{"formula": "NiZnIn2", "sg": "P-3m1, no. 164", "xc": "PET-OMat-S (machine-learned potential)", "cell volume V (Z = 1) [Å³]": 80.22}
{"formula": "TaSbRh6", "sg": "P4/mmm, no. 123", "xc": "HSE06", "cell volume V [Å³]": 116.5, "number of formula units Z": 1}
{"formula": "FeAsO4", "sg": "P2/c, no. 13", "xc": "r2SCAN+U", "cell volume V (Z = 2) [Å³]": 116.3}
{"formula": "Y3NiAl3Ge2", "sg": "P-62m, no. 189", "xc": "GAM", "cell volume V (Z = 1) [Å³]": 170.9}
{"formula": "InAlAsSb", "sg": "R3m, no. 160", "xc": "PBE+D3(BJ)", "cell volume V (hexagonal axes) [Å³]": 349.9, "number of formula units Z": 3}
{"formula": "BaMn3NiP3", "sg": "P4/nmm, no. 129", "xc": "r²SCAN", "cell volume V [Å³]": 289.6, "number of atoms in the cell": 16, "volume per atom [Å³]": 18.10}
{"formula": "CuSi6P3", "sg": "Imm2, no. 44", "xc": "r²SCAN", "cell volume V [Å³]": 375.6, "number of formula units Z": 2}
{"formula": "RuRh", "sg": "R-3m, no. 166", "xc": "PBEsol", "cell volume V (hexagonal axes) [Å³]": 80.51, "number of formula units Z": 3, "volume per atom [Å³]": 13.42}
{"formula": "PdSnTe", "sg": "F-43m, no. 216", "xc": "r²SCAN", "cell volume V [Å³]": 295.8, "number of atoms in the cell": 12}
{"formula": "Li3AgH4Se4", "sg": "P2, no. 3", "xc": "HSE06", "cell volume V (Z = 1) [Å³]": 227.8, "volume per atom [Å³]": 18.98}
{"formula": "YTiRuO6", "sg": "Pna21", "xc": "r²SCAN", "cell volume V [Å³]": 409.7, "number of atoms in the cell": 36}
{"formula": "ZnSe", "sg": "P63mc, no. 186", "xc": "r2SCAN+rVV10", "cell volume V [Å³]": 359.0, "number of formula units Z": 8, "volume per atom [Å³]": 22.44}
{"formula": "YNb3Fe8", "sg": "P3m1, no. 156", "xc": "r²SCAN", "cell volume V [Å³]": 173.4, "number of formula units Z": 1}
{"formula": "NbSnS2Se2", "sg": "P-3m1", "xc": "r2SCAN+D3(BJ)", "cell volume V (6 atoms) [Å³]": 134.2}
{"formula": "WSSe", "sg": "Imm2", "xc": "PBE+D3(BJ)", "cell volume V (24 atoms) [Å³]": 448.0}
{"formula": "SmAg2Zn", "sg": "R-3m, no. 166", "xc": "r²SCAN", "cell volume V (hexagonal axes) [Å³]": 269.3, "number of formula units Z": 3, "volume per atom [Å³]": 22.44}
{"formula": "Ti", "sg": "Im-3m, no. 229", "xc": "r²SCAN", "cell volume V (2 atoms) [Å³]": 34.45}
{"formula": "BaPdP", "sg": "I41md, no. 109", "xc": "PBEsol", "cell volume V [Å³]": 277.0, "number of atoms in the cell": 12, "volume per atom [Å³]": 23.09}
{"formula": "V6WMo", "sg": "P4/mmm, no. 123", "xc": "PBEsol", "cell volume V [Å³]": 109.0, "number of formula units Z": 1, "volume per atom [Å³]": 13.62}
{"formula": "Zr2AlN3", "sg": "I4/mmm, no. 139", "xc": "MACE-MPA-0 (machine-learned potential)", "cell volume V (Z = 2) [Å³]": 136.3}
{"formula": "Cu2FeAlO4", "sg": "P-31m, no. 162", "xc": "PBEsol", "remark": "doubtful", "cell volume V [Å³]": 236.0, "number of formula units Z": 3}
{"formula": "ZrTi3NbN5", "sg": "I4mm", "xc": "MACE-MPA-0 (machine-learned potential)", "cell volume V [Å³]": 210.2, "number of atoms in the cell": 20, "volume per atom [Å³]": 10.51}
{"formula": "D022 TaPd3", "sg": "I4/mmm", "xc": "r²SCAN", "cell volume V [Å³]": 121.4, "number of atoms in the cell": 8}
{"formula": "AgCuMgSiSe4", "sg": "I-4", "xc": "HSE06", "cell volume V [Å³]": 378.8, "number of atoms in the cell": 16}
{"formula": "La2CuSi", "sg": "Amm2, no. 38", "xc": "HISS+SOC", "cell volume V [Å³]": 209.6, "number of formula units Z": 2, "volume per atom [Å³]": 26.20}
{"formula": "Y3Au2Zn3", "sg": "Cmcm, no. 63", "xc": "r²SCAN", "cell volume V (32 atoms) [Å³]": 681.6, "volume per atom [Å³]": 21.30}
{"formula": "Ag3Cu", "sg": "I4/mmm, no. 139", "xc": "EAM (force field)", "cell volume V (Z = 2) [Å³]": 128.2}
{"formula": "Cr2Ga", "sg": "I4/mmm, no. 139", "xc": "MACE-MPA-0 (machine-learned potential)", "cell volume V [Å³]": 78.46, "number of formula units Z": 2}
{"formula": "antiperovskite Mn3InN", "sg": "Pm-3m, no. 221", "xc": "r²SCAN", "cell volume V [Å³]": 68.65, "number of formula units Z": 1}
{"formula": "Ba3Bi6MgSe13", "sg": "P21/m", "xc": "r2SCAN+rVV10", "cell volume V [Å³]": 1340, "number of atoms in the cell": 46}
{"formula": "Hf2GeAs3", "sg": "P-4m2, no. 115", "xc": "r²SCAN", "cell volume V [Å³]": 111.5, "number of formula units Z": 1}
{"formula": "InAlS3", "sg": "R32, no. 155", "xc": "PBE", "cell volume V (hexagonal axes, 30 atoms) [Å³]": 603.8}